We ran MACE-MPA-0 (machine-learned potential) on Sc$_2$MnAgC (space group P4/mmm, No. 123) and found that its bulk modulus B is 74 GPa.

We ran r2SCAN+U+rVV10 on (NH$_4$)$_2$CrF$_6$ (space group P$\bar{3}$m1, No. 164) and found that its magnetic polarization J is 0.17 T.

When Sr$_{16}$Ru$_{15}$O$_{48}$ (space group P$\bar{1}$, No. 2) is calculated with r²SCAN, the G is 77.9 GPa, the E-modulus is 203 GPa, the Poisson ratio (ν) is 0.30, the calculated density is 6.31 g/cm^3, the modulus of hydrostatic compression is 169 GPa and the universal anisotropy index A^U is 0.08.

We ran r²SCAN on CaCoZn$_3$ (space group Cmcm, No. 63) and found that its Fermi-level density of states is 0.35 per eV per atom.

When Ba$_3$NiSn$_4$ (space group Pmmn, No. 59) is calculated with r²SCAN, the V/N is 33.0 A^3/atom.

We ran PBEsol+DMFT on Pt$_3$NiSe$_8$ (space group R$\bar{3}$m, No. 166) and found that its maximum dynamically screened moment of a d shell in the paramagnetic state is 0.104 μB, its maximum short-time (τ = 0) d-shell moment is 1.101 μB and its quasiparticle mass enhancement is 1.076.

When the Se$_{As}$ defect in As$_2$SeS$_2$ (space group P2$_1$/c, No. 14) (Wyck. 4e, frac. coords [0.05, 0.13, 0.28]) is calculated with HSE06 (remark: further charges may be stable), the (+1/-1) transition level above the valence band is 1.07 eV and the (+1/-1) transition level below the conduction band is 0.72 eV.

We ran r²SCAN on Ca$_3$Au$_5$ (space group P$\bar{6}$2m, No. 189) and found that its principal component of the electric field gradient at the calcium site is 1.64 ×10²¹ V/m², its asymmetry parameter η of the Ca EFG tensor is 0.85, its absolute value of the nuclear quadrupole coupling constant of calcium is 1.62 MHz and its highest-frequency Ca NQR line is 0.320 MHz.

We ran r2SCAN+rVV10 on TiO$_2$(110) (P4$_2$/mnm) with a hexagonal Si$_3$N$_4$(11$\bar{2}$0) overlayer and found that its separation work is 2.17 J m⁻², its shortest interatomic distance across the interface is 1.65 Å and its interface dipole (ID) is 1.51 eV.

We ran r²SCAN on a dilute Fe solute in ScRh6P4 (space group P-6) (remark: it replaces Rh; with a chemical potential of -0.95 eV for the replaced atom) and found that its heat of solution with respect to the pure elemental solute is -0.15 eV.

We ran r²SCAN on Ti3Zn2CuGa6 (space group C2/m) and found that its V/N is 14.6 A^3/atom.

When ordered PbSe$_{0.5}$S$_{0.5}$ (space group P4/mmm, No. 123) (applied [001]–[110] shear of +4.5%) is calculated with OFR2, the energy difference ΔE with respect to the unstrained lattice is 3.162 meV/atom and the shear stress component is 0.828 GPa.

We ran r2SCAN+U on Mn$_4$(P$_4$O$_{13}$)(PO$_4$)(P$_2$O$_7$) (space group P$\bar{1}$, No. 2) and found that its energy above hull (E$_{hull}$) is 21 meV/atom and its calculated density is 3.14 g/cm^3.

We ran r2SCAN+D3(BJ)-ATM on SrCaCuN (space group Cmcm, No. 63) and found that its V/N is 21.0 A^3/atom.

When the (110) surface of β-TaNO (t$_{film}$ = 10.5 Å) is calculated with r²SCAN, the surface energy per unit area is 1.88 J m⁻².

When Sr$_3$Ca$_{12}$Y (space group P4/mmm, No. 123) is calculated with r²SCAN, the G is 8.1 GPa, the E-modulus is 21.0 GPa, the Poisson ratio (ν) is 0.30, the calculated density is 1.93 g/cm^3, the modulus of hydrostatic compression is 17.3 GPa and the universal anisotropy index A^U is 2.9.